At the r²SCAN+rVV10 level, AlInN2(100) [Pmc21] [wurtzite (11-20)] on CuGaS2(101) [I-42d] shows a W_sep of 1.18 J/m2, a minimum distance across the interface d_min of 1.95 Å and an interfacial dipole of -0.42 eV.

At the DFT-r2SCAN level, Ti2Ta4Ga3C3 in C2/c shows a ΔHf of -0.7 eV per atom.

According to r²SCAN+rVV10, Pb3Bi3InTe8 in R-3m has a V/N of 34 A^3/atom.

At the r²SCAN+rVV10 level, C4H14N3O12S2Tb in P-1 (remark: 4f levels left out) shows an energy above the convex hull of 503 meV atom⁻¹ and a D_calc of 2.31 g/cm3.

According to DFT-r2SCAN, Gd4Ni13C4 in Cmmm has a ⟨V_Bader⟩(Gd) of 15.9 Å3, a ⟨V_Bader⟩(Ni) of 12.9 Å3 and a ⟨V_Bader⟩(C) of 9.4 Å3.

According to r²SCAN shifted to the HSE06 gap, Ag2ZnZr2F14 in C2/m has a long-wavelength refractive index of 1.70, an electronic dielectric constant of 2.87, a RI at 589 nm of 1.80, a long-wavelength birefringence of 0.401, a birefringence value (Δn) at λ = 589 nm of 0.589 and an Abbe value of 6.4.

According to r²SCAN shifted to the HSE06 gap + SOC, PbBi4S7 in Cm has a n(589 nm, E ⊥ ab) of 4.10, a refractive index for 589 nm light polarised parallel to the b-axis of 4.89 and a na(589 nm) of 4.77.

At the DFT-r2SCAN level, CuNb2O6 (copper(II) niobate) in P-1 shows a total magnetic moment per atom of 0.0 μB per atom.

According to DFT-HSE06, substitutional Ti on the vanadium site in K2H2VOF5 in C2/c (1 in 4) has a calculated largest eigenvalue gap in the neighborhood of the Fermi level of 2.434 eV, a calculated HOMO-LUMO gap of 1.105 eV, a total spin moment ms of the cell of 7 Bohr magnetons and a largest single-site spin moment (m_max) of 1.872 Bohr magnetons.

According to DFT-r2SCAN, Ag2CuSn in Amm2 has a ΔHf of 0.2 eV per atom.

At the r²SCAN+rVV10 level, Cs2CuMnSe4 in Fddd shows a total magnetic moment per atom of 0.2 μB per atom.

According to r²SCAN + SOC, Ca2Ni16Zn in R3m has a spin part of the magnetisation of 0.44 T.

According to r²SCAN+rVV10, Bi2In4S9 in P21/m has a bulk modulus K of 38 GPa.

At the DFT-r2SCAN level, KPu2F8 in C2/m shows a C11 of 157 GPa, a C12 of 41.4 GPa, a C13 of 23.1 GPa, a C22 of 106 GPa, a C23 of 24.8 GPa and a C33 of 115 GPa.

At the DFT-r2SCAN level, AgHg2BS4 in Pmn21 shows a bulk modulus K of 67 GPa.

At the r²SCAN+rVV10 level, Cs2Mn3Se4 in Ibam shows a largest spin magnetic moment in an atom-centered sphere of 4.22 Bohr magnetons and an altermagnetic stabilisation energy, min E_other − min EAM of -123 meV per magnetic atom.

According to SevenNet-l3i5 (machine-learned potential), Ag2SbGaSe4 in C2 has a V/N of 29 A^3/atom.

According to DFT-HSE06, La4O2Se3 in C2/m has a calculated band gap of 0.0 eV.

According to r²SCAN shifted to the HSE06 gap, Be2Am2GeO7 in P-421m has an energy at which direct absorption first reaches 1 per micrometre of 3.18 eV, a calculated onset energy in excess of the band gap Eg of 0.02 eV, an energy at which direct absorption first reaches 10 per micrometre of 3.24 eV, a coefficient of direct absorption for 589 nm light of 0.00 per μm and an ideal PCE at 0.5 μm absorber thickness (direct transitions only) of 3.0 %.

At the DFT-r2SCAN level, Y3Ni2Al9 in Immm shows a mean imaginary dielectric constant ε₂ due to interband transitions at wavelengths of 800 to 2500 nm of 29.

According to DFT (LDA), Zn2SnGeP4 in I-4 has a V/N of 21 A^3/atom.

At the DFT-r2SCAN level, Ag2CuZnF6 in P21/c shows a V/N of 12 A^3/atom.

According to DFT-r2SCAN, YScZn2Sn2 in P63/mmc has an electron-phonon resistivity at 300 K of 27 μΩ cm.

According to DFT-r2SCAN, LaMg6Ge2 in C2/m has a G-modulus of 29 GPa and a Young's modulus (Y) of 72 GPa.